We ran r2SCAN on Zn2PN3 (Cmc21) and found that its switching barrier upper bound is 220 meV/atom, its polar well depth upper bound is 220 meV/atom, its ideal switching field upper bound is 55.4 MV/cm and its non-polar reference's energy above the crystal is 220 meV/atom.